DFT results

Q: What does r2SCAN+rVV10 give for C15H13Cl2NOS [P-1]?
A: The V_zz at the O nucleus is -16.4 ×10²¹ V/m², the (V_xx − V_yy)/V_zz at the O site is 0.02, the O quadrupolar coupling constant C_Q (absolute value) is 10.1 MHz, the O NQR frequency ν_NQR (highest line) is 3.04 MHz, the V_zz at the N nucleus is -10.0 ×10²¹ V/m² and the (V_xx − V_yy)/V_zz at the N site is 0.05.